{"compound": "DyPdTl", "space_group": "P-62m", "method": "r2SCAN meta-GGA", "states at the Fermi level per eV per atom of its element (Dy 5d)": 1.01, "states at the Fermi level per eV per atom of its element (Pd 4d)": 0.19, "states at the Fermi level per eV per atom of its element (Tl 6s)": 0.028, "states at the Fermi level per eV per atom of its element (Tl 6p)": 0.84}
{"compound": "NaNb3O8", "space_group": "Ia-3", "method": "HSE06 hybrid DFT", "computed least direct gap [eV]": 3.96, "computed band gap with spin-orbit coupling [eV]": 3.83, "density [g/cm³]": 5.58, "energy above competing phases [meV/atom]": 220}
{"compound": "CdAl4As4Se", "space_group": "R3m", "method": "r2SCAN meta-GGA", "field gradient Vzz (Cd) [×10²¹ V/m²]": -10.4, "field gradient's asymmetry (Cd)": 0.00, "field gradient Vzz (Se) [×10²¹ V/m²]": 10.8, "field gradient's asymmetry (Se)": 0.00}
{"compound": "BaIrPdO6", "space_group": "P312", "system": "neutral native Ba interstitial (Ba_i), 27-atom supercell, referenced to the pure elements", "method": "r2SCAN meta-GGA", "defect formation energy [eV]": -3.85}
{"compound": "CaIrO3", "space_group": "Pnma", "system": "(121)-oriented surface", "method": "r2SCAN meta-GGA", "surface energy [J/m2]": 1.53}
{"compound": "K2PmTbSe4", "space_group": "P2/m", "method": "r2SCAN+rVV10", "electron density of states mass [m_e]": 1.0, "effective density of conduction states at 300 K [per cm³]": 2.6e+19, "distance to the next conduction band [eV]": 0.02, "hole mass [m_e]": 0.72, "hole density of states mass [m_e]": 1.4, "effective density of valence states at 300 K [per cm³]": 4e+19}
{"compound": "BaCuBS3", "space_group": "C2/m", "method": "r2SCAN shifted to the HSE06 gap", "refractive index at long wavelengths": 2.32, "electronic permittivity": 5.38, "refractive index at 589 nm": 2.71, "birefringence at long wavelengths": 0.302, "birefringence at 589 nm": 1.032, "onset of direct absorption at 1 per μm [eV]": 2.12}
{"compound": "TaWTeSe3", "space_group": "Pm", "method": "r2SCAN+rVV10", "band centre from the valence band top (filled shells, Te 5p) [eV]": -2.81, "electrons per atom (filled shells, Se 4p)": 4.3, "band centre from the valence band top (filled shells, Se 4p) [eV]": -3.24}